Computed values

HSE12 gives Ag3Co3Ru2 in Pmm2, No. 25 (remark: another spin order may be lower) a net moment of 10.23 μB/formula unit.

WC gives Cu3MnO4 in Fmmm, No. 69 (remark: another spin order may be lower) a net moment per formula unit of 3.49 μB.

rSCAN gives Mn2SiO4 in Fd-3m, No. 227 (remark: not the ground state) a total magnetic moment of 10.00 μB/formula unit.

r2SCAN gives TaVC in P3m1 a net magnetic moment of 0.00 μB per formula unit.